Computed values

According to HSE, substitutional Pd on the Al site (Pd_Al) in non-crystalline Al2O3 (mean over sites) (remark: this method missed its lab check; a learned potential made the glass; often inside a band) has a vertical level position in the gap measured from EV, charge change -1 to -2 of 5.42 eV, a vertical defect level below Ec, charge state -1 to -2 of 0.04 eV, a vertical level position in the gap measured from EV, charge change -2 to -3 of 6.52 eV and a vertical defect level below Ec, charge state -2 to -3 of -1.06 eV.